DFT results

## Hf-Rh-Cu compound Hf3Rh4Cu (Pmmm)
DFT (r2SCAN) results
volume-normalised absorption cross-section of a small spherical particle in water over 400–700 nm: 11 μm²/μm³
volume-normalised absorption cross-section of a small spherical particle in water over 700–1350 nm: 5.4 μm²/μm³

## Tm6FeSb2 (P-62m), (0001) surface, ending in Tm3Sb2 over Tm3Fe
r²SCAN+rVV10 results
electron work function: 3.33 eV

## scandium sulfide Sc2S (P6_3/mmc)
DFT (r2SCAN) results
absolute value of the nuclear quadrupole coupling constant of sulfur: 3.73 MHz
highest S NQR frequency: 1.87 MHz

## scandium vanadium oxide Sc2VO5 (P1), Sc and V on each other's sites, charge: 0
r²SCAN+U results
energy required to interchange two atoms on nearby lattice sites: 0.44 eV

## Hf3GeO (Cmcm), +2.4% [100] uniaxial strain
DFT (r2SCAN) results
density of states within about 0.2 eV of the Fermi energy: 0.303 states/eV per atom
total energy per atom referenced to zero strain: 4.932 meV/atom
σ_uniaxial (tensile > 0): 4.093 GPa

## Ta3Nb7 (C2/m)
r²SCAN+rVV10 results
density of states within about 0.2 eV of the Fermi energy: 1.358 states/eV per atom

## strontium lanthanum tantalum nitride SrLa2Ta2N6 (I4/mmm)
DFT (r2SCAN) results
mean on-site force constant Φii of Sr: 109 N/m
mean on-site force constant Φii of La: 160 N/m
mean on-site force constant Φii of Ta: 461 N/m
mean on-site force constant Φii of N: 199 N/m

## cobalt palladium germanide CoPdGe4 (R-3m), Ir-on-Co substitution (IrCo), substitution level 1/4
MACE-MPA-0 (machine-learned potential) results
energy of substitution: -0.16 eV